compound, space group, functional, remark, net magnetic moment [μB/formula unit]
MnNiPt6, P4/mmm, DFT-r2SCAN, -, 0.00
CsDySb2TeSe4, Pnma, r²SCAN+rVV10, 4f moments left out, 0.00
Ra2NdBiO6, C2/m, r²SCAN+rVV10, 4f moments left out, 0.00
Cu3Co3Ni4, P4mm, WC, another spin order may be lower, 6.64
MnFeCo2Pd4, Pmm2, DFT-r2SCAN, another spin order may be lower, 12.03
Sr2Zr2Sb2OF2, I4/mmm, DFT-r2SCAN, -, 0.00
GdCuSb2, P4/nmm, DFT-r2SCAN, the magnetic order is undecided, 0.00
Ba3Sc2AmO9, P-3m1, DFT-r2SCAN, -, 0.00
Sc2Se3, Fddd, r²SCANh, -, 0.00
Sc3CdN, Pm-3m, DFT-r2SCAN, -, 0.00
SrZn2, P6/mmm, DFT-r2SCAN, -, 0.00
Ba3Mo2O5Cl2, I4/mmm, DFT-HSE06, -, 0.00
perovskite NaSbO3, Pnma, DFT-r2SCAN, -, 0.00
Ba8Ti3Nb4O24, P3m1, r²SCAN+rVV10, -, 0.00
Fe3Rh2PtNi2, Cm, DFT-HSE06, another spin order may be lower, 14.00
TiCr2Pt9, P4/mmm, DFT-r2SCAN, -, 6.05
SrFeCuAs2, I-4m2, DFT-r2SCAN, -, 0.00
Li3CaMnN3, R-3, DFT-r2SCAN, -, 0.00
Ta2Cr3Fe, R-3m, DFT-PBEsol, -, 1.36
Mg2Ti3F15, P2/m, DFT-r2SCAN, the magnetic order is undecided, 1.0
Ti3GeC2, P6_3/mmc, LAK, -, 0.00
K4Cu2Te2S, I-42m, DFT-r2SCAN, -, 0.00
Zr2Os3Ir, P6_3/mmc, DFT-PBE, -, 0.00
Rb3CrV2O8, P-3m1, PBE+U, -, 0.00